First-principles data

We ran GGA-PBEsol on Nb2AsP (space group Imm2) and found that its unit cell volume is 130.7 Å³ and its number of atoms in the cell is 8.